Computed values

Crystal, Symmetry, Functional, Remark, Result
LiMgVO₄, No. 63, DFT (PBE), -, total magnetic moment per formula unit 0.00 μB
trimanganese silicide, No. 223, HSE06 hybrid DFT, other calculations of this phase find no net moment, total magnetic moment per formula unit 11.99 μB
ReFe₂In, No. 225, PBEsol+SOC, another spin order may be lower, net moment 2.14 μB/formula unit
L12 FePt3, Pm-3m, r2SCAN meta-GGA, not the ground state, net magnetic moment 5.00 μB/formula unit